Computed values

Sc2NiB4 (Ibam); r2SCAN; unit cell volume (28 atoms): 359.7 Å³